With DFT-r2SCAN, we obtain for orthorhombic KTl (Cmce) a distance to the next valence band of 0.00 eV.

With r2SCAN+rVV10, we obtain for monoclinic Rb3PmSb2Te6 (C2/m) a distance to the next valence band of 0.15 eV.

With DFT-r2SCAN, we obtain for Er2Ti2O5S2 (I4/mmm) a distance to the next valence band of 0.00 eV.

Calculations on melilite-type Na2LiBe2F7 with DFT-r2SCAN yield a distance to the next valence band of 0.00 eV.

Calculations on Cu2MgSnSe4 (Pmn21) with DFT-r2SCAN yield a distance to the next valence band of 0.00 eV.

Calculations on orthorhombic MgGaF5 (P2_12_12_1) with DFT-r2SCAN yield a distance to the next valence band of 0.00 eV.

With DFT-r2SCAN, we obtain for orthorhombic Sr2B2O5 (distrontium diborate) (Immm) a distance to the next valence band of 0.91 eV.

With r2SCAN+rVV10, we obtain for trigonal LiBaTmCl6 (P-31c) a distance to the next valence band of 0.00 eV.

Calculations on tetragonal Li2BaTiS4 (I-42m) with DFT-r2SCAN yield a distance to the next valence band of 0.32 eV.

With r2SCAN+rVV10, we obtain for RbAcSnS4 (P21/m) a distance to the next valence band of 0.22 eV.

Calculations on monoclinic C6H6F4N4O8 (P2_1/c) with r2SCAN+rVV10 yield a distance to the next valence band of 0.00 eV.

With DFT-r2SCAN, we obtain for cubic Ba2SrSeO6 (Fm-3m) a distance to the next valence band of 0.00 eV.

Calculations on Li3Er2YSe6 (C2/m) with DFT-r2SCAN yield a distance to the next valence band of 0.00 eV.

Calculations on orthorhombic Ag2HgSiSe2S2 (Fmm2) with DFT-r2SCAN yield a distance to the next valence band of 0.46 eV.

Calculations on C3H5N3O2 (Pna21) with r2SCAN+rVV10 yield a distance to the next valence band of 0.00 eV.

With r2SCAN+rVV10, we obtain for elpasolite Cs2NaScBr6 (Fm-3m) a distance to the next valence band of 0.00 eV.

With r2SCAN+rVV10, we obtain for Ba3SnP4 (Pnma) a distance to the next valence band of 0.00 eV.

With r2SCAN+rVV10, we obtain for monoclinic PbAcO2I (P2_1/m) a distance to the next valence band of 0.32 eV.

Calculations on monoclinic Cd2ScTaO6 (P2_1/c) with DFT-r2SCAN yield a distance to the next valence band of 0.00 eV.

Calculations on triclinic Y3CuO6 (P-1) with DFT-r2SCAN yield a distance to the next valence band of 0.11 eV.

With DFT-r2SCAN, we obtain for trigonal CsPrCr2O8 (P-3m1) a distance to the next valence band of 0.02 eV.

Calculations on orthorhombic Cu3P4S3I3 (Pnma) with r2SCAN+rVV10 yield a distance to the next valence band of 0.04 eV.

With r2SCAN+rVV10, we obtain for monoclinic PrYCl3 (C2/m) a distance to the next valence band of 0.15 eV.

With r2SCAN+rVV10, we obtain for monoclinic Rb2CaHfTe4 (P2/m) a distance to the next valence band of 0.17 eV.

With r2SCAN+rVV10, we obtain for tetragonal Rb3Tl2Cl3F2 (I4/mmm) a distance to the next valence band of 0.00 eV.

Calculations on rhombohedral Tl4Pm3ErS8 (R-3m) with r2SCAN+rVV10 yield a distance to the next valence band of 0.64 eV.

With DFT-r2SCAN, we obtain for orthorhombic K2NaGaO3 (Cmme) a distance to the next valence band of 0.00 eV.

Calculations on trigonal SrTiTeO6 (P-31c) with DFT-r2SCAN yield a distance to the next valence band of 0.00 eV.

Calculations on Li3HTe (Pm-3m) with DFT-r2SCAN yield a distance to the next valence band of 2.59 eV.

With r2SCAN+rVV10, we obtain for monoclinic C3H3O3N3 (C2/c) a distance to the next valence band of 0.00 eV.

Calculations on monoclinic TaNbPt2Ga2 (Pm) with DFT-r2SCAN yield a distance to the next valence band of 0.00 eV.

With r2SCAN+rVV10, we obtain for triclinic C14H18O6 (P-1) a distance to the next valence band of 1.47 eV.